DFT results

When Ti3Nb3Pt2 (Pmm2) is calculated with DFT-PBEsol, the theoretical energy gap is 0.00 eV.
We ran DFT-HSE06 on YCu3I6 (P-31c) and found that its theoretical energy gap is 3.24 eV.
When a (10-10)-oriented PdUSb surface (P63/mmc) (PdSb termination above 2 U) is calculated with DFT-r2SCAN, the workfunction is 4.37 eV.
We ran DFT-r2SCAN on RhIrPt6 (C2/m) and found that its saturation magnetisation μ_0M_s is 0.25 T and its electron spin polarisation at ε_F is 14 %.
We ran DFT-PBEsol on Zn3Cd4MgSe8 (P3m1) and found that its theoretical minimum direct band gap is 0.636 eV.
We ran r2SCAN+rVV10 on a (010)-oriented UTe4Br5 surface (P-1) (Br termination above Br, Br and Br) and found that its specific surface energy is 0.14 J m⁻².
When a (110)-oriented pyrochlore iridate Y2Ir2O7 surface is calculated with DFT-r2SCAN, the workfunction is 4.47 eV.
When InRh2La2 (P4/mbm) is calculated with DFT-r2SCAN, the K_0 is 86 GPa.
When Li2CN2 (lithium carbodiimide) (I4/mmm) ((001) biaxial strain, ε_∥ = +1%, ε_⊥ = 0) is calculated with DFT (LDA), the static dielectric constant κ is 5.1.
We ran DFT-HSE06 on Fr2NpF6 (P-3m1) and found that its theoretical energy gap is 4.15 eV.
We ran r2SCAN+rVV10 with HSE06 band edges on a substitutional iron impurity at the hafnium site in HfS2 (hafnium disulphide) (R-3m) (Δμ at the growth limit of lowest defect ΔH_f) and found that its midgap formation energy is 1.49 eV.
When electrons in CuLaBaTeS2 (Cmcm) is calculated with HSE06 + SOC, the S (300 K, doping 1e+18 cm⁻³) is -450 μV K⁻¹, the S (300 K, doping 1e+19 cm⁻³) is -255 μV K⁻¹, the S (300 K, doping 1e+20 cm⁻³) is -93 μV K⁻¹ and the S (300 K, doping 1e+21 cm⁻³) is -23 μV K⁻¹.
When a (211)-oriented Ni2CaSrH6 surface (Fm-3m) (spin-restricted) is calculated with DFT-r2SCAN, the workfunction is 2.78 eV.
When Tl2Zr(AsO4)2 (P-3) is calculated with DFT-r2SCAN, the theoretical minimum direct band gap is 4.17 eV and the theoretical energy gap including spin-orbit interaction is 3.98 eV.
We ran DFT-r2SCAN on FeTiGe (Pnma) and found that its V_zz at the Ge nucleus is 1.16 ×10²¹ V/m², its η_Q(Ge) is 0.69, its magnitude of e²qQ/h at the Ge site is 5.49 MHz and its highest NQR transition frequency for Ge is 0.879 MHz.
When CdPb5S6 (C2/m) is calculated with GW (G0W0 from r2SCAN), the theoretical minimum direct band gap is 1.373 eV.
We ran DFT-r2SCAN on Rh2CeAs2 (P4/nmm) and found that its ε_1 at 633 nm is -0.24 and its imaginary dielectric function ε_2(633 nm) is 16.
When SrAl2Te2Se2 (Cccm) is calculated with r2SCAN+rVV10, the electron effective mass m_e* along the b direction is 0.35 m₀, the a-axis electron effective mass is 0.42 m₀ and the electron m* (∥ c) is 0.63 m₀.
We ran DFT-r2SCAN on Ag3Pd2 (R-3m) and found that its mean density of states in a window of roughly ±0.2 eV centred on E_F is 0.404 states/eV per atom.
When a (10-11)-oriented Be17Nb2 surface (R-3m) (half a plane of Be termination above Be and 4 Be) is calculated with DFT-r2SCAN, the workfunction is 4.72 eV.
We ran r2SCAN+rVV10 with HSE06 band edges on InSe (0001) [P63/mmc] covered by cubic Cu (111) (remark: this method failed a lab check: a barrier's change between two metals on one substrate) and found that its electron Schottky barrier is -0.123 eV and its hole Schottky barrier is 1.25 eV.
We ran DFT-HSE06 on the B 1s core level of B4C (boron carbide) (Cm) and found that its core-electron binding energy (CEBE) measured from the VB top is 186.85 eV.
We ran r2SCAN+rVV10 on Si2Te3 (disilicon tritelluride) (R-3m) (remark: without LO-TO splitting) and found that its highest phonon wavenumber at q = 0 (without LO–TO splitting) is 332 1/cm.
When rutile-type nickel difluoride is calculated with r2SCAN+U and HSE06, the frequency of the highest polar LO mode is 556 1/cm.
We ran DFT-r2SCAN on GaInMg (F-43m) and found that its atomic volume is 22.6 Å^3/atom.
We ran r2SCAN+rVV10+SOC on a neutral sulfur vacancy (2-fold site) in PtGeS2Se (C2/m) (pure-element reservoirs, 30-atom supercell) (remark: doubtful: it includes the strain energy of another functional's geometry) and found that its E_f is 2.27 eV.
We ran r2SCAN+U on MnLiP3O9 (P212121) and found that its electron occupation of the 3d subshell per manganese atom is 5.2, its occupied Mn 3d band center relative to the valence band maximum is -1.75 eV, its electron occupation of the 3p subshell per phosphorus atom is 1.0, its occupied P 3p band center relative to the valence band maximum is -6.81 eV, its electron occupation of the 2p subshell per oxygen atom is 4.9 and its occupied O 2p band center relative to the valence band maximum is -4.33 eV.
When ZnMg2O3 (Immm) (temperature: 300, grain: 20, mass of: Zn, mass: 24.3) is calculated with Boltzmann equation in r2SCAN, with Zn's mass set to 24.3, the wave-like tunneling fraction of the lattice thermal conductivity at 300 K from the Boltzmann transport equation in r2SCAN with the mass of one element altered is 2.74 %, the four-phonon scattering fraction for heat-carrying modes at 300 K from the Boltzmann transport equation with r2SCAN and an altered atomic mass for one element is 11.2 %, the phonon MFP at 50% κ_L accumulation at 300 K from the r2SCAN BTE with the atomic mass of one element modified is 44.6 nm, the r2SCAN phonon thermal conductivity in the a direction at 300 K from Boltzmann transport theory with one element's mass artificially altered is 32.64 W/m-K, the κ_L along b at 300 K (r2SCAN, phonon BTE, modified mass for one element) is 28.61 W/m-K and the κ_L along c at 300 K (r2SCAN BTE, mass of one atomic species changed) is 27.70 W/m-K.
We ran LAK on MgBi2O4 (C2/m) (at 3 GPa) and found that its m_e* is 0.67 m₀.
When cubic BZO (Pm-3m) (-2% equibiaxial strain in (110)) is calculated with DFT-PBEsol, the m_h* (harmonic average over directions) is 1.240 m₀, the strain energy E_s is 12.29 meV/atom and the mean biaxial stress (tension positive) is -6.962 GPa.
We ran r2SCAN+rVV10 on tetragonal NbAs (001)/tetragonal AlGaAs2 (001) [zincblende (100)] and found that its d_min (film–substrate) is 2.61 Å.
We ran r2SCAN+rVV10 on SbOBr (C2/m) and found that its energy above hull (E_hull) is 85 meV/atom, its cohesive energy per atom is 3.42 eV/atom, its volumetric mass density is 5.08 g cm⁻³ and its energy of formation including the spin-orbit interaction is -1.035 eV/atom.